## AsS2 (P21), neutral sulfur vacancy defect (VS), lattice site 2a (0.36 0.79 0.69), μ_S at the S-rich limit
r2SCAN+rVV10 results
formation energy: 0.19 eV

## AuInLa3Mg2Pt2 (Amm2), neutral interstitial lanthanum (La_i), 36-atom host supercell, chemical potentials taken from the elemental phases
HSE06 results
remark: doubtful: it includes the strain energy of another functional's geometry
formation energy: 3.06 eV

## filled β-Mn-type Mo3NNi2, neutral nickel vacancy defect (VNi), 24-atom host supercell, chemical potentials taken from the elemental phases
r2SCAN results
formation energy: 2.48 eV

## AsRh2SiSr (I4mm), neutral antisite silicon on the rhodium sublattice (SiRh), 25-atom host supercell, chemical potentials taken from the elemental phases
r2SCAN+SOC results
remark: doubtful: it includes the strain energy of another functional's geometry
formation energy: 2.37 eV

## AuIn3Rh2Y3 (P31m), neutral antisite gold on the rhodium sublattice (AuRh), 27-atom host supercell, chemical potentials taken from the elemental phases
rVV10 results
remark: doubtful: it includes the strain energy of another functional's geometry
formation energy: -0.09 eV

## Rb2Te5 (C2/m), neutral Rb interstitial, 28-atom cell, Rb-rich
r2SCAN results
remark: doubtful
formation energy: -0.36 eV

## Al3As8Ga2In3 (Cm), neutral aluminum vacancy defect (VAl) (site 3 of 3), 48-atom host supercell, chemical potentials taken from the elemental phases
r2SCAN+rVV10 results
remark: doubtful: it includes the strain energy of another functional's geometry
formation energy: 3.65 eV

## MgS2Zn (P-4m2), neutral magnesium vacancy defect (VMg), Mg-rich regime
r2SCAN results
formation energy: 6.06 eV